DFT results

YOsGe$_3$ (space group I4mm) / DFT-PBEsol / formation energy: -0.44 eV atom⁻¹
NaVWO$_6$ (space group Cm) / DFT-HSE06 / computed lowest direct bandgap: 4.49 eV / computed band gap including spin-orbit coupling: 4.48 eV / computed spin-orbit-corrected direct band-gap energy: 4.50 eV
Mg$_3$Te$_2$Se (space group Cc), N dopant on a Se site / r2SCAN+rVV10 with HSE06 band edges (remark: further charges may be stable) / (0/-1) level relative to the valence band maximum: 0.67 eV / (0/-1) level's depth below the conduction band minimum: 2.53 eV
ZrTi$_6$Sb$_6$ (space group P6/mmm) / DFT-r2SCAN / bare Drude plasma energy: 2.86 eV / lowest principal unscreened plasma frequency: 2.80 eV / lowest plasmon excitation energy: 17.49 eV / percentage of solar radiation absorbed by an opaque slab: 47 % / visible light transmission (VLT) through a 10 nm film: 24 % / energy width ΔE of the hyperbolic window: 0.00 eV
Zr$_2$Rh$_2$Zn (space group Immm) / DFT-r2SCAN / electric field gradient V$_{zz}$ at Zr: -1.44 ×10²¹ V/m² / EFG asymmetry (Zr): 0.95 / Zr quadrupolar coupling magnitude: 6.11 MHz / highest Zr NQR frequency: 1.63 MHz / electric field gradient V$_{zz}$ at Rh: 13.6 ×10²¹ V/m² / EFG asymmetry (Rh): 0.46
Ba$_4$SnP (space group P4/mmm) / MACE-MPA-0 (machine-learned potential) / cell volume per atom: 42.6 Å3/atom
ErPd2Si (space group Pnma), neutral Si vacancy, Si-rich / DFT-r2SCAN / defect formation enthalpy ΔH$_f$: 2.29 eV
Pt$_7$InP$_2$ (space group I4/mmm) / DFT-r2SCAN / C$_{11}$: 286 GPa / C$_{12}$: 213 GPa / C$_{13}$: 181 GPa / C$_{33}$: 268 GPa / C$_{44}$: 48.2 GPa / C$_{66}$: 109 GPa
Ca$_5$As$_8$ (space group C2/m) / r2SCAN+SOC / VB spin splitting: 0.00 meV / spin-splitting coefficient α$_{VB}$: 0.00 eV Å / energy separation of the spin-split conduction bands: 0.00 meV / CB spin-splitting coefficient α: 0.00 eV Å
NiCuGa (space group Cm) / DFT-r2SCAN / C$_{11}$: 257 GPa / C$_{12}$: 152 GPa / C$_{13}$: 100 GPa / C$_{22}$: 267 GPa / C$_{23}$: 98.2 GPa / C$_{33}$: 293 GPa
PrNiP (space group P6$_3$/mmc) / DFT-r2SCAN / C$_{11}$: 205 GPa / C$_{12}$: 87.1 GPa / C$_{13}$: 87.3 GPa / C$_{33}$: 151 GPa / C$_{44}$: 62.5 GPa
Tl$_2$SrTa$_2$O$_7$ (space group I4/mmm) / DFT-r2SCAN (remark: elastically unstable) / mass density: 8.85 g cm⁻³
Ba$_2$Pd (space group Pnnm) / DFT-r2SCAN / 450 nm reflectance: 28 % / 550 nm reflectance: 47 % / 633 nm reflectance: 59 % / 650 nm reflectance: 60 %
ScInSe2 (space group R-3m) / r2SCAN+rVV10 shifted to the HSE06 gap / computed E$_{onset}$ − E$_g$: 1.44 eV / direct absorption edge (α = 10 μm⁻¹): 2.38 eV / direct-transition absorption coefficient α(589 nm): 1.9 per μm / ideal solar cell efficiency η (thickness L = 0.5 μm, direct absorption): 3.1 %
LaSeF (space group P-6m2), holes / r2SCAN+SOC / (S²σ/τ)_max at T = 300 K: 6.1 ×10¹⁰ W/(m K² s) / (S²σ/τ)_max at T = 600 K: 19 ×10¹⁰ W/(m K² s) / (S²σ/τ)_max at T = 900 K: 37 ×10¹⁰ W/(m K² s)
Y7IrS5 (space group Cmc21) / DFT-r2SCAN / electronic density of states N(E$_F$) with SO coupling: 0.38 per eV per atom / cohesion energy calculated with SO coupling: 5.73 eV atom⁻¹
VRhPd$_2$ (space group Pmmn) / DFT-r2SCAN / average Bader volume of V: 9.6 Å3 / average Bader volume of Rh: 15.7 Å3 / average Bader volume of Pd: 15.5 Å3
Ca$_3$Al$_2$N$_4$ (space group C2/c), vacancy on the Ca sublattice, Wyckoff 4e, fractional coordinates (0, 0.1, 0.25), defect formation energy minimized over allowed chemical potentials / r2SCAN with HSE06 band edges / defect formation energy at mid-gap: 1.39 eV
Ba$_2$MgHfS$_5$ (space group Cmc2$_1$) / r2SCAN+rVV10 / avg. Bader charge (Ba): 1.48 e / avg. Bader charge (Mg): 1.67 e / avg. Bader charge (Hf): 2.26 e / avg. Bader charge (S): -1.38 e
Co2MnGe0.25Ga0.75 (space group Fm-3m), random alloy / DFT-r2SCAN / cell volume per atom: 11.4 Å3/atom
Sr$_3$DyRhO$_6$ (space group R-3c) / DFT-r2SCAN / square root of the per-axis mean-square displacement (MSD) of Sr at 0 K: 0.038 Å / square root of the per-axis mean-square displacement (MSD) of Dy at 0 K: 0.029 Å / square root of the per-axis mean-square displacement (MSD) of Rh at 0 K: 0.030 Å / square root of the per-axis mean-square displacement (MSD) of O at 0 K: 0.057 Å
Sr$_6$RhPt (space group Amm2) / r2SCAN+rVV10 / bulk resistivity times mean free path along the axis where the product is largest: 48.1 ×10⁻¹⁶ Ω m²
tetragonal Ru$_2$Ge$_3$, vacancy on the Ru sublattice, 2a site at x = 0, y = 0, z = 0.25, growth conditions giving the lowest defect formation energy / r2SCAN with HSE06 band edges (remark: further charges may be stable) / defect formation energy at mid-gap: 2.09 eV
C$_{10}$H$_{12}$AgAsF$_6$N$_4$ (space group C2/c) / r2SCAN+rVV10 / avg. Bader charge (Ag): 0.58 e / avg. Bader charge (C): 0.30 e / avg. Bader charge (As): 3.26 e / avg. Bader charge (N): -1.28 e / avg. Bader charge (H): 0.21 e / avg. Bader charge (F): -0.71 e
EuFe$_2$Si$_2$ (space group I4/mmm), Ba dopant on a Eu site, 1 out of 5 / DFT-r2SCAN (remark: doubtful) / density of states N(E) averaged over approximately E$_F$ ± 0.4 eV: 1.303 states/eV per atom / spin polarization P close to the Fermi level: 55.05 % / total magnetization of the cell: 43.5 μB / highest spin magnetic moment among all atomic sites: 6.731 μB
GaAl3Sb3As (space group Pmm2) / DFT-r2SCAN (remark: doubtful) / average electron effective mass: 0.17 m_0
Ba2CuSi2O7 (space group C2/c) / r2SCAN+U / MFA critical temperature T$_c$: 15 K / Θ$_{CW}$: -15 K / magnon energy bandwidth: 7.6 meV / maximum spin-wave velocity: 5.6 km s⁻¹
CsCu2Cl3 (space group Cmcm) / r2SCAN and r2SCAN+rVV10 (remark: has imaginary modes) / high-frequency dielectric constant ε$_∞$: 3.30 / RI: 1.82 / double refraction: 0.112 / optical reflectivity at photon energies below E$_g$: 0.084 / electronic polarizability volume: 15.4 Å³ per formula unit / largest ω$_{LO}$ among the polar modes: 290 cm-1
Y(BH$_4$)$_3$ (space group Fm-3c) / DFT-r2SCAN / Y-projected mean phonon frequency: 154 cm-1 / B-projected mean phonon frequency: 593 cm-1 / H-projected mean phonon frequency: 1342 cm-1
Na$_2$TlYI$_6$ (space group R3) / r2SCAN+rVV10 / average Bader volume of Na: 10.2 Å3 / average Bader volume of Tl: 33.4 Å3 / average Bader volume of Y: 16.1 Å3 / average Bader volume of I: 54.2 Å3
ordered Sn$_{0.25}$Ge$_{0.75}$Se (space group Pm) / r2SCAN and r2SCAN+rVV10 (remark: signs depend on the cell's orientation) / electro-optic coefficient r$_{33}$: 4.28 pm/V / electro-optic coefficient r$_{11}$: 1.42 pm/V / electro-optic coefficient r$_{51}$: 0.79 pm/V / electro-optic coefficient r$_{13}$: 0.78 pm/V / electro-optic coefficient r$_{62}$: -0.67 pm/V / electro-optic coefficient r$_{53}$: 0.32 pm/V
ScPd4InGa2 (space group P4/mmm) / DFT-r2SCAN / density of states N(E) averaged over approximately E$_F$ ± 0.2 eV: 0.426 states/eV per atom